formula & symmetry & method & result \\
\hline
Ir3Hf2Mg & P4/mmm, no. 123 & r²SCAN & unit cell volume (Z = 1) 99.92 Å³ \\
Cu4RhTa & F-43m, no. 216 & LDA & unit cell volume (24 atoms) 291.4 Å³ \\
SrMg2SbBi & P3m1, no. 156 & r²SCAN & unit cell volume (Z = 1) 156.1 Å³ \\
NbRuS4 & P1 & r2SCAN+rVV10 & unit cell volume (Z = 13) 1333 Å³ \\
SnCdNa2S4 & C2, no. 5 & BEEF-vdW & unit cell volume 447.2 Å³; number of atoms in the cell 16 \\
AlLuCaO4 & P4/nmm, no. 129 & r²SCAN & unit cell volume 154.6 Å³; number of atoms in the cell 14; volume per atom 11.04 Å³ \\
MoTi2C2Si & P-6m2, no. 187 & GGA-PBEsol & unit cell volume (Z = 2) 139.8 Å³ \\
MnAl6 & Cmcm & r²SCAN & unit cell volume 425.0 Å³; number of atoms in the cell 28 \\
TlNaS & P4/nmm, no. 129 & r2SCAN+rVV10 & unit cell volume (Z = 2) 148.3 Å³ \\
HfTa2TiSi4 & R3m & r²SCAN & unit cell volume (hexagonal axes) 415.8 Å³; number of formula units Z 3 \\
PtPdSr2P2 & Imm2, no. 44 & r²SCAN & unit cell volume 258.8 Å³; number of formula units Z 2 \\
Al3CoHf2 & R-3m, no. 166 & r²SCAN & unit cell volume (hexagonal axes) 291.2 Å³; number of atoms in the cell 18; volume per atom 16.18 Å³ \\